| Crystal | Symmetry | Functional | Remark | Result |
|---|---|---|---|---|
| ScYO3 | R3c | PBEsol | - | cell volume (hexagonal axes, Z = 6) 380.1 Å³; volume per atom 12.67 Å³ |
| CaAsN | P2_1/m | PBEsol | - | cell volume 107.8 Å³; number of atoms in the cell 6; volume per atom 17.96 Å³ |
| BaW3O9 | P6/mmm | r²SCAN | - | cell volume 183.8 Å³; number of formula units Z 1 |
| Cu3In | I4/mmm | PBEsol | - | cell volume (Z = 4) 217.7 Å³ |
| CsAlSe2 | C2/c | r2SCAN+rVV10 | - | cell volume 532.3 Å³; number of atoms in the cell 16; volume per atom 33.27 Å³ |
| TaNi2AlGe2 | I4mm | HSEsol | - | cell volume (24 atoms) 316.0 Å³ |
| CsAcO2 | R-3m | r²SCAN | - | cell volume (hexagonal axes, Z = 3) 274.9 Å³; volume per atom 22.91 Å³ |
| La3B2C2N2 | C2/m | AM05 | - | cell volume 277.2 Å³; number of atoms in the cell 18 |
| SbBN2 | C2/m | rev-vdW-DF2 | - | cell volume (Z = 4) 195.2 Å³ |
| SrLaInO4 | I4mm | PBE | - | cell volume (14 atoms) 222.7 Å³ |
| Mg2Zn3O5 | I-4m2 | r²SCAN | - | cell volume 236.8 Å³; number of atoms in the cell 20 |
| δ-Al3Ni2 | - | EAM (force field) | - | cell volume 78.66 Å³; number of formula units Z 1; volume per atom 15.73 Å³ |
| MgPtO3 | R-3 | r2SCAN+rVV10 | - | cell volume (hexagonal axes) 319.8 Å³; number of atoms in the cell 30; volume per atom 10.66 Å³ |
| CuSiO3·H2O | R-3 | LAK | - | cell volume (hexagonal axes, Z = 18) 1452 Å³ |
| Ga2SbB2P5 | Cm | LDA | - | cell volume 369.4 Å³; number of formula units Z 2; volume per atom 18.47 Å³ |
| LaSb | P4/mmm | optB86b-vdW | - | cell volume (Z = 1) 59.44 Å³; volume per atom 29.72 Å³ |
| WMoS4 | P-6m2 | r2SCAN+D3(BJ) | - | cell volume (6 atoms) 107.5 Å³; volume per atom 17.91 Å³ |
| Zr3As | Pm-3n | PET-OMat-S (machine-learned potential) | - | cell volume (Z = 2) 163.7 Å³ |
| V4N2AsSb | P-6m2 | HSE06 | - | cell volume 98.46 Å³; number of formula units Z 1 |
| Si2ON2 | I4/m | r²SCAN | - | cell volume 517.6 Å³; number of formula units Z 8; volume per atom 12.94 Å³ |
| Hf2CoPt | P21/m | r²SCAN | - | cell volume 136.4 Å³; number of formula units Z 2 |
| In2Ga2BAs5 | I-4m2 | PBEsol | - | cell volume (Z = 2) 453.5 Å³ |
| MnZnF4 | P-1 | r2SCAN+rVV10 | not the ground state | cell volume (Z = 4) 285.3 Å³; volume per atom 11.89 Å³ |
| ScSbSe | P4/nmm | SOGGA | - | cell volume (Z = 2) 136.9 Å³ |